formula, symmetry, method, result
Ni4SnSb, P4mm, SevenNet-l3i5 (machine-learned potential), cell volume V (6 atoms) 87.72 Å³
NdN (neodymium nitride), #225, BEEF-vdW, cell volume 138.8 Å³; number of formula units Z 4; volume per atom 17.35 Å³
MgZnSiGeO6, #8, MACE-MPA-0 (machine-learned potential), unit cell volume 182.0 Å³; number of formula units Z 2
InAl5N3P3, #1, DFT-PBEsol, volume of the unit cell (Z = 1) 186.3 Å³; volume per atom 15.53 Å³
NaMo2Te4F, #194, r2SCAN+rVV10, unit-cell volume 385.4 Å³; number of atoms in the cell 16
sodium cerium nitride Na2CeN2, #164, PET-OMat-S (machine-learned potential), unit cell volume 79.49 Å³; number of atoms in the cell 5
L12 TiCo3, -, MACE-MPA-0 (machine-learned potential), unit cell volume (Z = 1) 46.68 Å³
Hg3Te2S, #44, r2SCAN+rVV10, cell volume (12 atoms) 377.3 Å³
Pb2SeTe, R-3m, DFT-PBEsol, "unit-cell volume (hexagonal axes, 12 atoms) 369.5 Å³; volume per atom 30.79 Å³"
zinc cadmium tin arsenide ZnCdSn2As4, #82, DFT-r2SCAN, unit cell volume 428.7 Å³; number of formula units Z 2
HfZr3Hg2 intermetallic, #99, PET-OMAD-S (machine-learned potential), unit-cell volume 128.8 Å³; number of formula units Z 1; volume per atom 21.47 Å³
CsRb2SbF6, #146, DFT-PBEsol, conventional cell volume (hexagonal axes) 652.6 Å³; number of formula units Z 3; volume per atom 21.75 Å³